Computed values

pyrophanite (MnTiO₃) by r2SCAN+U -> ∂Pa/∂T at constant strain at 300 K 4.4 MPa/K, thermal pressure coefficient along the b axis at 300 K 4.4 MPa/K, ∂Pc/∂T at constant strain at 300 K 4.2 MPa/K